{"formula": "CuLuSSe", "sg": "C2/m", "xc": "HSE06", "conventional cell volume (16 atoms) [Å³]": 345.6}
{"formula": "RuCoAsO6", "sg": "P-31c", "xc": "r2SCAN+U", "conventional cell volume (Z = 2) [Å³]": 186.7}
{"formula": "intermetallic CaMg6Y2", "sg": "P6/mmm", "xc": "r2SCAN", "unit cell volume (9 atoms) [Å³]": 245.4}
{"formula": "corundum-type Mn2O3", "sg": "R-3c", "xc": "r2SCAN+U", "volume of the unit cell (hexagonal axes) [Å³]": 309.6, "number of atoms in the cell": 30}
{"formula": "intermetallic Cu5PtNi2", "sg": "I4/mmm", "xc": "rev-vdW-DF2", "unit cell volume (Z = 2) [Å³]": 190.8}
{"formula": "Sr2MgNi3As4 (strontium magnesium nickel arsenide)", "sg": "P-4m2", "xc": "r2SCAN", "unit cell volume (10 atoms) [Å³]": 184.0}
{"formula": "CeAg2P2", "sg": "P4/nmm", "xc": "PBEsol", "unit cell volume [Å³]": 189.8, "number of formula units Z": 2}
{"formula": "Ti2Ag", "sg": "I4/mmm", "xc": "PET-OMATPES (a learned potential that was trained on r2SCAN), at its own relaxed structure and not DFT's", "unit cell volume (6 atoms) [Å³]": 102.5, "volume per atom [Å³]": 17.08}
{"formula": "intermetallic HfFe", "sg": "Fd-3m", "xc": "r2SCAN", "conventional cell volume [Å³]": 1585, "number of atoms in the cell": 96}
{"formula": "TiPdGe (titanium palladium germanide)", "sg": "P-62m", "xc": "PBE", "unit cell volume [Å³]": 142.8, "number of atoms in the cell": 9}
{"formula": "Ti2S (titanium sulfide)", "sg": "P63/mmc", "xc": "r2SCAN", "unit-cell volume (6 atoms) [Å³]": 96.35, "volume per atom [Å³]": 16.06}
{"formula": "Ba2Sr2CaO5 (barium strontium calcium oxide)", "sg": "Cm", "xc": "LDA", "cell volume [Å³]": 347.0, "number of formula units Z": 2}
{"formula": "Hf2ZrS6 (hafnium zirconium sulfide)", "sg": "C2/m", "xc": "PBE+D3(BJ)", "volume of the conventional unit cell (18 atoms) [Å³]": 389.9, "volume per atom [Å³]": 21.66}
{"formula": "gold diantimonide (AuSb2)", "sg": "Pnnm", "xc": "SCAN+rVV10", "unit cell volume [Å³]": 153.6, "number of atoms in the cell": 6}
{"formula": "ilmenite-type zinc metasilicate", "xc": "SevenNet-0 (machine-learned potential)", "unit-cell volume (hexagonal axes, 30 atoms) [Å³]": 280.8}
{"formula": "Au2HgSiTe4", "sg": "I-42m", "xc": "WC", "volume of the unit cell (16 atoms) [Å³]": 500.9}